Q: What does PBEsol give for trigonal InGa2PAs2 (P3m1)?
A: The cell volume V is 141.4 Å³ and the number of atoms in the cell is 6.

Task: estimate the r2SCAN+U+rVV10 result for triclinic NiMo2O7 (P-1).
Answer: volume of the unit cell 288.6 Å³ and number of atoms in the cell 20

Q: What does r²SCAN give for SnC (Imm2)?
A: The unit-cell volume is 197.0 Å³ and the number of formula units Z is 6.

Task: estimate the PET-OMat-S (machine-learned potential) result for monoclinic Ru2CoNiSi8 (P2/m).
Answer: conventional cell volume 170.2 Å³ and number of formula units Z 1

Task: estimate the rSCAN result for cubic Ba3SiO (Pm-3m).
Answer: unit cell volume (5 atoms) 156.1 Å³

Q: What does LDA give for β-SnSe?
A: The conventional cell volume is 203.9 Å³, the number of atoms in the cell is 8 and the volume per atom is 25.48 Å³.

Task: estimate the HSE06 result for rhombohedral SrIn2SnO6 (R-3).
Answer: unit-cell volume (hexagonal axes, 30 atoms) 465.3 Å³

Q: What does r²SCAN give for tetragonal La2Cu2Ga (P4/mbm)?
A: The volume of the unit cell (Z = 2) is 229.4 Å³.

Q: What does PBEsol give for tetragonal AgCoB (P4/nmm)?
A: The volume of the unit cell (6 atoms) is 66.41 Å³ and the volume per atom is 11.07 Å³.

Task: estimate the r2SCAN+rVV10 result for rhombohedral CoCl3 (R-3).
Answer: conventional cell volume (hexagonal axes, 24 atoms) 475.2 Å³ and volume per atom 19.80 Å³

Task: estimate the r2SCAN+U result for rutile VO2 (P42/mnm).
Answer: unit cell volume (Z = 2) 58.98 Å³

Q: What does r²SCAN give for trigonal Ca3Pt2Zn2As4 (P-3m1)?
A: The cell volume (11 atoms) is 234.1 Å³.

Q: What does HSE06 give for orthorhombic Cu2HgSnS2Se2 (Fmm2)?
A: The unit cell volume is 742.9 Å³, the number of formula units Z is 4 and the volume per atom is 23.21 Å³.

Task: estimate the HSE06 result for orthorhombic Ba6Zn2HgIn3 (Immm).
Answer: unit cell volume 902.6 Å³ and number of atoms in the cell 24

Task: estimate the r²SCAN result for Zn4In2AsPN8 (Pm).
Answer: volume of the conventional unit cell (16 atoms) 191.1 Å³ and volume per atom 11.94 Å³

Task: estimate the r2SCAN+U result for triclinic LiMnRe3O12 (P1).
Answer: unit-cell volume 329.6 Å³, number of atoms in the cell 17 and volume per atom 19.39 Å³